Compound & Symmetry & Method & Result \\
\hline
AlF3 & Pm-3m & r2SCAN+rVV10 & cell volume (Z = 1) 46.20 Å³; volume per atom 11.55 Å³ \\
Ag2SeP & R-3m & DFT (PBE) & unit cell volume (hexagonal axes, 12 atoms) 233.7 Å³ \\
Co2MoB2 & I4/mmm & GAM & conventional cell volume (10 atoms) 90.38 Å³; volume per atom 9.038 Å³ \\
body-centered cubic Mo & - & r2SCAN meta-GGA & cell volume 31.36 Å³; number of atoms in the cell 2; volume per atom 15.68 Å³ \\
HgAg2GeSe4 & I-4 & r2SCANh & unit cell volume (16 atoms) 424.6 Å³ \\
Li3AuO & Pm-3m & r2SCANh & unit cell volume 60.30 Å³; number of atoms in the cell 5 \\
Bi2CoLa6 & P2_1/c & r2SCAN meta-GGA & cell volume V 614.3 Å³; number of formula units Z 2; volume per atom 34.13 Å³ \\
Ni3P & P6322 & r2SCAN meta-GGA & cell volume (Z = 2) 96.47 Å³ \\
2H-AgInO2 & P6_3/mmc & PET-MAD-S 1.6 (machine-learned potential) & volume of the conventional unit cell (Z = 2) 117.8 Å³ \\
BaSr2Pb3Se4S2 & C2 & r2SCAN0 & cell volume 720.7 Å³; number of atoms in the cell 24 \\
hexagonal close-packed Li & - & DFT (PBE) & conventional cell volume (2 atoms) 40.24 Å³ \\
Ba2Zn2GePb & Amm2 & HISS & volume of the unit cell 364.5 Å³; number of atoms in the cell 12 \\
Ti2SrBaO6 & Fm-3m & DFT (PBE) & cell volume 506.0 Å³; number of atoms in the cell 40 \\
ilmenite TiNiO3 & - & revPBE & cell volume V (hexagonal axes, Z = 6) 313.8 Å³ \\
InGa3As4 & Amm2 & DFT (PBEsol) & volume of the unit cell 384.6 Å³; number of formula units Z 2 \\
Cu6Pd2Pt & C2/m & r2SCAN meta-GGA & volume of the unit cell (18 atoms) 229.7 Å³ \\